Computed values

Within DFT-r2SCAN, CaNiO3 [R-3c] is found to have a volume of the conventional unit cell (hexagonal axes) of 301.2 Å³, a number of atoms in the cell of 30 and a volume per atom of 10.04 Å³.
SnGe3S4 [Pm] was studied in rev-vdW-DF2, where its volume of the conventional unit cell equals 174.2 Å³ and its number of atoms in the cell equals 8.
HfReS2Se2 [P-6m2] was studied in PBE+D3(BJ), where its volume of the conventional unit cell (6 atoms) equals 123.3 Å³.
Within SCAN, SrCa3Hg2Ge2 [P-4m2] is found to have a volume of the conventional unit cell of 207.7 Å³ and a number of formula units Z of 1.
Within DFT-HSE06, LiFeSnO4 [Imma] is found to have a volume of the conventional unit cell (28 atoms) of 320.3 Å³ and a volume per atom of 11.44 Å³.
Within HSE06+D3(BJ), shcherbinaite (V2O5) is found to have a volume of the conventional unit cell (Z = 2) of 174.6 Å³.
Ca6GaSiN2 [P4/mmm] was studied in DFT-r2SCAN, where its volume of the conventional unit cell (Z = 1) equals 223.5 Å³.
Pb4Sn4S2Te5Se [P2/m] was studied in DFT-PBEsol, where its volume of the conventional unit cell equals 473.6 Å³, its number of formula units Z equals 1 and its volume per atom equals 29.60 Å³.
RuAl2Si [R3m] was studied in DFT-r2SCAN, where its volume of the conventional unit cell (hexagonal axes, 12 atoms) equals 181.9 Å³.
NaBaBi [F-43m] was studied in r²SCAN+rVV10, where its volume of the conventional unit cell equals 510.5 Å³ and its number of formula units Z equals 4.
Within DFT-PBE, L12 PtFe3 [Pm-3m] is found to have a volume of the conventional unit cell of 52.08 Å³ and a number of formula units Z of 1.
Within r²SCAN+U, Cu5MnO4 [P21/c] is found to have a volume of the conventional unit cell (80 atoms) of 967.2 Å³ and a volume per atom of 12.09 Å³.
Pd3Au5 [Cmmm] was studied in DFT-PBEsol, where its volume of the conventional unit cell (16 atoms) equals 256.0 Å³.
Rb3HTe [Pm-3m] was studied in r²SCAN+rVV10, where its volume of the conventional unit cell (Z = 1) equals 170.3 Å³.
KAgSe [P4/nmm] was studied in DFT-r2SCAN, where its volume of the conventional unit cell (Z = 2) equals 155.5 Å³.
WSi2 [Fddd] was studied in vdW-DF3-opt1, where its volume of the conventional unit cell equals 324.4 Å³, its number of formula units Z equals 8 and its volume per atom equals 13.52 Å³.
Within rMS-RPBEl, α-Sr2VO4 is found to have a volume of the conventional unit cell (Z = 2) of 189.8 Å³.
Within r²SCAN+SOC, Y8C2BiAs3 [Amm2] is found to have a volume of the conventional unit cell (Z = 2) of 675.5 Å³ and a volume per atom of 24.13 Å³.
LaAu3B [Pm-3m] was studied in DFT-PBEsol, where its volume of the conventional unit cell (5 atoms) equals 92.86 Å³.
PbSi7 [Amm2] was studied in WC, where its volume of the conventional unit cell (Z = 2) equals 352.5 Å³.
rock-salt GeSe was studied in DFT-PBE, where its volume of the conventional unit cell (Z = 4) equals 181.9 Å³.
Ga3AlAs4 [P3m1] was studied in PET-OMat-S (machine-learned potential), where its volume of the conventional unit cell (8 atoms) equals 189.9 Å³.
Cu2TiN2 [P-3m1] was studied in GAM, where its volume of the conventional unit cell equals 54.26 Å³ and its number of atoms in the cell equals 5.
Within DFT-r2SCAN, HfTi2NbSi4 [Pmmm] is found to have a volume of the conventional unit cell of 124.4 Å³, a number of atoms in the cell of 8 and a volume per atom of 15.55 Å³.
Within vdW-DF3-opt2, ErCl3 [R32] is found to have a volume of the conventional unit cell (hexagonal axes, 24 atoms) of 674.6 Å³.
RhAu2Zn [P4/mmm] was studied in DFT-r2SCAN, where its volume of the conventional unit cell equals 62.16 Å³ and its number of formula units Z equals 1.
Within DFT-r2SCAN, NiRu2Pt [Pmm2] is found to have a volume of the conventional unit cell of 53.08 Å³ and a number of atoms in the cell of 4.
La3CoBi [I4/mcm] was studied in DFT-r2SCAN, where its volume of the conventional unit cell (Z = 4) equals 605.8 Å³.
ordered SnS1.5Se0.5 [C2/m] was studied in r²SCAN+D3(BJ), where its volume of the conventional unit cell equals 571.3 Å³ and its number of atoms in the cell equals 24.
SnPbGe3Si3 [Pm] was studied in GFN1-xTB (tight binding), where its volume of the conventional unit cell equals 210.6 Å³ and its number of atoms in the cell equals 8.
Within DFT-r2SCAN, LaVGe [P4/nmm] is found to have a volume of the conventional unit cell of 141.7 Å³ and a number of formula units Z of 2.
Zr2OsCo [R-3m] was studied in DFT-PBEsol (remark: not the ground state), where its volume of the conventional unit cell (hexagonal axes) equals 197.9 Å³ and its number of formula units Z equals 3.